First-principles data

## LiPb₂MnO₆ [R3]
r2SCAN results
D(EF) with spin-orbit interaction: 0.10 per eV per atom

## KLa₅V₂O₁₃ [C2/m]
r2SCAN results
electron effective mass along b: 3.4 mₑ
conduction-band effective mass along a: 16 mₑ

## RbNbTeO₆ [Imma]
r2SCAN results
m*_DOS (electrons): 1.0 mₑ
effective density of states for electrons at T = 300 K: 2.7e+19 cm^-3
energy difference between the first and second conduction bands: 0.89 eV
effective mass of holes: 2.5 mₑ
hole density-of-states effective mass: 5.9 mₑ
NV (300 K): 3.6e+20 cm^-3

## beta-silicon nitride, complex of an interstitial oxygen atom and a carbon substitutional on nitrogen
HSE06 results
remark: the host may rearrange around C_N–O_i(-3); shallow levels aren't counted
lowest charge at which the defect is stable: -3 e